First-principles data

| compound | space group | system | functional | average phonon linewidth-to-frequency ratio at 300 K from the Boltzmann transport equation with r2SCAN [%] |
|---|---|---|---|---|
| caesium selenite (Cs2SeO3) | P-3m1 | temperature: 300 | Boltzmann equation in r2SCAN | 58.05 |